Simulation summary

- PuRh3Na3S8 (No. 166): r2SCAN shifted to the HSE06 gap theoretical excess of the optical onset over the energy gap 0.45 eV, photon energy at which the direct absorption coefficient reaches 10 μm⁻¹ 2.55 eV, α_dir(589 nm) 0.64 per μm, η_max of an ideal 0.5 μm thick solar cell (direct transitions only) 18.7 %
- K3LiPu2Se6 (C2/m): r2SCAN+rVV10 shifted to the HSE06 gap theoretical excess of the optical onset over the energy gap 0.18 eV, photon energy at which the direct absorption coefficient reaches 10 μm⁻¹ 1.50 eV, α_dir(589 nm) 16 per μm, η_max of an ideal 0.5 μm thick solar cell (direct transitions only) 28.2 %
- Pd2KSe3 (No. 166): r2SCAN+rVV10 shifted to the HSE06 gap theoretical excess of the optical onset over the energy gap 0.03 eV, photon energy at which the direct absorption coefficient reaches 10 μm⁻¹ 1.65 eV, α_dir(589 nm) 35 per μm, η_max of an ideal 0.5 μm thick solar cell (direct transitions only) 32.0 %
- AgBaSb (No. 194): r2SCAN+rVV10 shifted to the HSE06 gap theoretical excess of the optical onset over the energy gap 0.64 eV, photon energy at which the direct absorption coefficient reaches 10 μm⁻¹ 1.93 eV, α_dir(589 nm) 25 per μm, η_max of an ideal 0.5 μm thick solar cell (direct transitions only) 9.0 %
- WTeSe (No. 187): r2SCAN+rVV10 shifted to the HSE06 gap theoretical excess of the optical onset over the energy gap 0.69 eV, photon energy at which the direct absorption coefficient reaches 10 μm⁻¹ 1.74 eV, α_dir(589 nm) 20 per μm, η_max of an ideal 0.5 μm thick solar cell (direct transitions only) 15.9 %
- MoTaMg2O6 (No. 11): r2SCAN+U shifted to the HSE06 gap theoretical excess of the optical onset over the energy gap 0.31 eV, photon energy at which the direct absorption coefficient reaches 10 μm⁻¹ 3.05 eV, α_dir(589 nm) 0.00 per μm, η_max of an ideal 0.5 μm thick solar cell (direct transitions only) 6.0 %
- RhAg2TlBr6 (No. 148): r2SCAN+rVV10 shifted to the HSE06 gap theoretical excess of the optical onset over the energy gap 0.33 eV, photon energy at which the direct absorption coefficient reaches 10 μm⁻¹ 2.80 eV, α_dir(589 nm) 0.00 per μm, η_max of an ideal 0.5 μm thick solar cell (direct transitions only) 10.3 %
- PaNa3Se4 (No. 65): r2SCAN+rVV10 shifted to the HSE06 gap theoretical excess of the optical onset over the energy gap 0.21 eV, photon energy at which the direct absorption coefficient reaches 10 μm⁻¹ 2.62 eV, α_dir(589 nm) 0.00 per μm, η_max of an ideal 0.5 μm thick solar cell (direct transitions only) 12.2 %
- UCaK2S4 (No. 10): r2SCAN+rVV10 shifted to the HSE06 gap theoretical excess of the optical onset over the energy gap 0.41 eV, photon energy at which the direct absorption coefficient reaches 10 μm⁻¹ 3.25 eV, α_dir(589 nm) 0.00 per μm, η_max of an ideal 0.5 μm thick solar cell (direct transitions only) 5.6 %
- WLiF6 (No. 2): r2SCAN+U shifted to the HSE06 gap theoretical excess of the optical onset over the energy gap 3.95 eV, photon energy at which the direct absorption coefficient reaches 10 μm⁻¹ 6.18 eV, α_dir(589 nm) 0.00 per μm, η_max of an ideal 0.5 μm thick solar cell (direct transitions only) 2.5 %
- Ga2SrP2 (No. 166): r2SCAN shifted to the HSE06 gap theoretical excess of the optical onset over the energy gap 0.81 eV, photon energy at which the direct absorption coefficient reaches 10 μm⁻¹ 2.39 eV, α_dir(589 nm) 4.4 per μm, η_max of an ideal 0.5 μm thick solar cell (direct transitions only) 9.8 %
- Cs3BiSb2O6 (P-3m1): r2SCAN shifted to the HSE06 gap+SOC theoretical excess of the optical onset over the energy gap 0.07 eV, photon energy at which the direct absorption coefficient reaches 10 μm⁻¹ 3.06 eV, α_dir(589 nm) 2.5 per μm, η_max of an ideal 0.5 μm thick solar cell (direct transitions only) 25.6 %
- NbLuN2 (No. 194): r2SCAN shifted to the HSE06 gap theoretical excess of the optical onset over the energy gap 0.07 eV, photon energy at which the direct absorption coefficient reaches 10 μm⁻¹ 1.97 eV, α_dir(589 nm) 24 per μm, η_max of an ideal 0.5 μm thick solar cell (direct transitions only) 21.2 %
- Ba10N5ClF4 (No. 166): r2SCAN shifted to the HSE06 gap theoretical excess of the optical onset over the energy gap 0.24 eV, photon energy at which the direct absorption coefficient reaches 10 μm⁻¹ 3.00 eV, α_dir(589 nm) 0.71 per μm, η_max of an ideal 0.5 μm thick solar cell (direct transitions only) 19.1 %
- MoO3Cl (No. 1): r2SCAN+rVV10 shifted to the HSE06 gap theoretical excess of the optical onset over the energy gap 1.03 eV, photon energy at which the direct absorption coefficient reaches 10 μm⁻¹ 3.64 eV, α_dir(589 nm) 0.032 per μm, η_max of an ideal 0.5 μm thick solar cell (direct transitions only) 4.8 %
- OsTl2CsCl8 (No. 10): r2SCAN+rVV10 shifted to the HSE06 gap theoretical excess of the optical onset over the energy gap 0.02 eV, photon energy at which the direct absorption coefficient reaches 10 μm⁻¹ 0.95 eV, α_dir(589 nm) 6.2 per μm, η_max of an ideal 0.5 μm thick solar cell (direct transitions only) 27.3 %
- Ga2V4O9 (C2/c): r2SCAN+U shifted to the HSE06 gap theoretical excess of the optical onset over the energy gap 0.02 eV, photon energy at which the direct absorption coefficient reaches 10 μm⁻¹ 2.70 eV, α_dir(589 nm) 0.00 per μm, η_max of an ideal 0.5 μm thick solar cell (direct transitions only) 13.9 %
- InCa2S4 (No. 2): r2SCAN shifted to the HSE06 gap theoretical excess of the optical onset over the energy gap 0.13 eV, photon energy at which the direct absorption coefficient reaches 10 μm⁻¹ 3.19 eV, α_dir(589 nm) 0.00 per μm, η_max of an ideal 0.5 μm thick solar cell (direct transitions only) 6.5 %
- Ba11C2N10 (No. 136): r2SCAN shifted to the HSE06 gap theoretical excess of the optical onset over the energy gap 0.49 eV, photon energy at which the direct absorption coefficient reaches 10 μm⁻¹ 2.34 eV, α_dir(589 nm) 4.6 per μm, η_max of an ideal 0.5 μm thick solar cell (direct transitions only) 17.7 %
- W6LiCCl18 (No. 1): r2SCAN+U shifted to the HSE06 gap theoretical excess of the optical onset over the energy gap 0.04 eV, photon energy at which the direct absorption coefficient reaches 10 μm⁻¹ 1.82 eV, α_dir(589 nm) 8.4 per μm, η_max of an ideal 0.5 μm thick solar cell (direct transitions only) 27.9 %
- GaInSe3 (No. 12): r2SCAN+rVV10 shifted to the HSE06 gap theoretical excess of the optical onset over the energy gap 0.18 eV, photon energy at which the direct absorption coefficient reaches 10 μm⁻¹ 2.38 eV, α_dir(589 nm) 2.5 per μm, η_max of an ideal 0.5 μm thick solar cell (direct transitions only) 25.8 %
- Li2In2Te3S (C2): r2SCAN+rVV10 shifted to the HSE06 gap theoretical excess of the optical onset over the energy gap 0.09 eV, photon energy at which the direct absorption coefficient reaches 10 μm⁻¹ 2.91 eV, α_dir(589 nm) 0.00 per μm, η_max of an ideal 0.5 μm thick solar cell (direct transitions only) 14.4 %
- In2Ga3P3S3 (Pmm2): r2SCAN shifted to the HSE06 gap theoretical excess of the optical onset over the energy gap 0.57 eV, photon energy at which the direct absorption coefficient reaches 10 μm⁻¹ 3.55 eV, α_dir(589 nm) 0.00 per μm, η_max of an ideal 0.5 μm thick solar cell (direct transitions only) 9.6 %
- Ce2KCl6 (No. 15): r2SCAN+U shifted to the HSE06 gap theoretical excess of the optical onset over the energy gap 0.05 eV, photon energy at which the direct absorption coefficient reaches 10 μm⁻¹ 1.30 eV, α_dir(589 nm) 3.0 per μm, η_max of an ideal 0.5 μm thick solar cell (direct transitions only) 29.3 %